Computed values

At the PBEsol level, Ta3FeCo7Sn (space group R3m) shows a cell volume V (hexagonal axes) of 447.6 Å³, a number of formula units Z of 3 and a volume per atom of 12.43 Å³.
According to r²SCAN, AgInF5 (space group Immm) has a unit cell volume of 224.1 Å³ and a number of atoms in the cell of 14.
At the WC level, the Li-Au compound LiAu3 (space group I4/mmm) shows a unit cell volume of 129.5 Å³ and a number of formula units Z of 2.
According to GFN1-xTB (tight binding), Ru2O3 (ruthenium oxide) (space group Immm) has a volume of the unit cell of 119.6 Å³, a number of atoms in the cell of 10 and a volume per atom of 11.96 Å³.
At the MACE-MPA-0 (machine-learned potential) level, BaCa2MgO (barium calcium magnesium oxide) (space group P4/mmm) shows a unit-cell volume (5 atoms) of 142.5 Å³ and a volume per atom of 28.49 Å³.
At the r²SCAN+D3(BJ) level, HfCl2Br2 (space group P2/c) (remark: doubtful: two programs disagree under rev-vdW-DF2) shows a cell volume (10 atoms) of 299.0 Å³.
At the r²SCAN level, V2Nb2CN3 (space group P2/m) shows a cell volume V of 78.24 Å³, a number of atoms in the cell of 8 and a volume per atom of 9.780 Å³.
At the PBEsol level, CSiGe2 (space group P-4m2) shows a unit cell volume of 65.12 Å³ and a number of formula units Z of 1.
According to SCAN, the Ti-Mo-Cu compound Ti2MoCu (space group P4/mmm) has a unit cell volume (4 atoms) of 59.90 Å³ and a volume per atom of 14.97 Å³.
According to LDA, WPbS2Se2 (space group P2/m) has a conventional cell volume of 127.8 Å³ and a number of atoms in the cell of 6.
According to rev-vdW-DF2, Hf2Ti2SnS10 (hafnium titanium tin sulfide) (space group C2/m) has a volume of the conventional unit cell (30 atoms) of 632.6 Å³.
At the PBE level, Ti2NCl2 (space group P-3m1) shows a cell volume V of 86.50 Å³ and a number of atoms in the cell of 5.
At the LDA level, Ta2WN3 (tantalum tungsten nitride) (space group R32) shows a cell volume V (hexagonal axes) of 184.2 Å³, a number of formula units Z of 3 and a volume per atom of 10.23 Å³.
At the r²SCAN+rVV10 level, La5Bi4Se (lanthanum bismuth selenide) (space group Immm) shows a unit cell volume (20 atoms) of 694.4 Å³.
According to optB88-vdW, Cu2ZnGeTe4 (space group I-42m) has a unit cell volume (Z = 2) of 462.3 Å³ and a volume per atom of 28.90 Å³.
At the MACE-MPA-0+D3(BJ) (machine-learned potential) level, ZrAg3KSe3S (space group R3m) shows a unit cell volume (hexagonal axes) of 740.5 Å³ and a number of atoms in the cell of 27.